{"formula": "Nb2SiO5", "sg": "C2/c", "xc": "r²SCAN", "net magnetisation [μB per formula unit]": 0.00}
{"formula": "PtBe3", "sg": "I4/mmm", "xc": "r²SCAN", "net magnetisation [μB per formula unit]": 0.00}
{"formula": "spinel ZnCr2S4", "sg": "Fd-3m", "xc": "vdW-DF3-opt2", "remark": "in its own antiferromagnetic order", "net magnetisation [μB per formula unit]": 0.00}
{"formula": "Pb3SnTe4", "sg": "P4/mmm", "xc": "r2SCAN+rVV10", "net magnetisation [μB per formula unit]": 0.00}